Simulation summary

| Crystal | Symmetry | System | Method | Result |
|---|---|---|---|---|
| monoclinic RbAuBr$_4$ | P2$_1$/c, no. 14 | Br$_\text{i}$ center, assuming phase equilibrium with the bulk decomposition products | r2SCAN+rVV10 with HSE06 band edges | formation energy with Fermi level in mid gap 1.49 eV |
| monoclinic ordered K$_{0.25}$Na$_{0.25}$Li$_{0.5}$BeSb$_{0.75}$P$_{0.25}$ | Cm, no. 8 | - | r2SCAN | elastic Debye temperature 335.7 K |